DFT results

| Compound | Symmetry | Case | Method | Remark | Result |
|---|---|---|---|---|---|
| Ru2Ni2Sr2Si3Ge | No. 5 | -0.75% biaxial strain in the (001) plane | HSE12s+SOC | - | atomic volume 17.3 Å3/atom |
| Fe4O5 | Cmcm | - | r2SCAN+rVV10 | - | formation enthalpy -1.55 eV atom⁻¹ |
| Cr2Ba3O8 | No. 166 | - | PBE+U | - | formation enthalpy -2.65 eV atom⁻¹ |
| PbMgSSe | No. 187 | - | r2SCAN+rVV10 | - | cell length a 3.928 Å; length of lattice vector c 13.91 Å; theoretical density 6.119 g/cm^3; mean nearest-neighbour distance 2.808 Å |
| NiCuAuSe | Pmm2 | - | r2SCAN+rVV10 | - | theoretical density 10.92 g/cm^3; energy relative to competing phases 113 meV/atom; E_coh 3.98 eV atom⁻¹; N(E_F) 0.35 per eV per atom |
| Bi2SnIn6 | No. 38 | - | r2SCAN+rVV10 | - | L* (CIELAB colour) 90; CIELAB a* 0.00; b* 0.00; CIELAB chroma C* 0.00 |
| Cs2NaCrF6 | Fm-3m | (110) surface, 12.2 Å film | HSEsol | - | largest on-site spin moment 2.588 Bohr magnetons |
| AlCu4Ce | No. 65 | - | PBEsol | - | G 55 GPa; E 143 GPa |
| Ta2MnZn2O8 | No. 15 | - | r2SCAN+U | - | vibrational free energy at 50 K 64 meV/atom; vibrational free energy at 100 K 62 meV/atom; vibrational free energy at 200 K 52 meV/atom; vibrational free energy at 298 K 35 meV/atom; vibrational free energy at 600 K -56 meV/atom; vibrational free energy at 1000 K -232 meV/atom |
| BiLu3O3 | No. 12 | - | r²SCAN | - | 6p-projected electron count per Bi site in the occupied bands 3.9; normalized first moment of the occupied Bi 6p projected density of states about the VBM -2.95 eV; 2p-projected electron count per O site in the occupied bands 4.9; normalized first moment of the occupied O 2p projected density of states about the VBM -6.38 eV |
| PtNi2Co | No. 123 | - | r²SCAN | - | maximum ρλ over the transport axes 6.95 ×10⁻¹⁶ Ω m²; transport spin polarization 42 % |
| Ba2NbSbO6 | Pmmn | - | r²SCAN | - | 5p-projected electron count per Sb site in the occupied bands 1.5; normalized first moment of the occupied Sb 5p projected density of states about the VBM -4.57 eV; 2p-projected electron count per O site in the occupied bands 5.0; normalized first moment of the occupied O 2p projected density of states about the VBM -3.36 eV |
| AmTlSe2 | No. 166 | - | r2SCAN+rVV10 | - | net magnetic moment μ 0.00 μ_B/atom |
| Ba2AgTl3 | Cm | - | r²SCAN | - | L* (CIELAB colour) 79; CIELAB a* 1; b* -1; CIELAB chroma C* 2 |
| NbRu2Al | Fm-3m | +0.5% uniaxial strain along [111] | SevenNet-0 (machine-learned potential) | - | softest optical mode frequency at q = 0 (negative if unstable) 25.27 cm⁻¹ |
| Na0.5K0.5NbO3/KNbO3 heterostructure grown on Na0.5K0.5NbO3(001) | - | - | a dielectric-dependent hybrid + spin-orbit coupling | this method failed a lab check: barrier for electrons | E_c(KNbO3) - E_c(Na0.5K0.5NbO3) -0.109 eV |
| PaPu2O8 | P1 | - | r²SCAN | - | calculated band gap E_g 0.62 eV |
| AlAuSe2 | No. 84 | holes | r2SCAN + spin-orbit coupling | - | Seebeck coefficient at room temperature and a carrier concentration of 1e+18 cm⁻³ 524 uV/K; Seebeck coefficient at room temperature and a carrier concentration of 1e+19 cm⁻³ 328 uV/K; Seebeck coefficient at room temperature and a carrier concentration of 1e+20 cm⁻³ 149 uV/K; Seebeck coefficient at room temperature and a carrier concentration of 1e+21 cm⁻³ 41 uV/K |
| Sn3TeSe2 | No. 62 | - | r2SCAN+rVV10 | - | atomic volume 29.0 Å3/atom |
| K2VPN4 | I-4 | - | r²SCAN | - | electron density-of-states effective mass 6.7 mₑ; effective DOS N_c (T = 300 K) 4.3e+20 per cm³; E_CB2 − E_CB1 0.46 eV; effective mass (holes) 1.0 mₑ; m_dh* 2.0 mₑ; effective density of states at the valence band edge at room temperature 7.1e+19 per cm³ |
| CdAg2SiTeSe3 | No. 8 | H_i center | the study of a defect (r2SCAN+rVV10, against HSE06's band edges) | - | E_form (mid-gap Fermi level, growth conditions favoring the defect) 1.57 eV |
| HgGaSbTe | R3m | (11-20) surface, 6.6 Å film | r²SCAN | - | surface ionization potential (IP) 5.08 eV |
| BiYCeO2 | No. 107 | - | r²SCAN | - | size of the spin moment per cerium atom with spin-orbit interaction included 0.74 Bohr magnetons; net spin magnetic moment including spin–orbit interaction 0.77 μB per formula unit |
| amorphous AlN | - | interstitial F, mean over sites | HSE06 | this method missed its lab check in oxides; a learned potential made the glass; only 3 of 6 sites gave a value | vertical charge transition level above the VBM, charge 0 to -1 2.20 eV; E_c − E_vert(0→-1) 1.37 eV |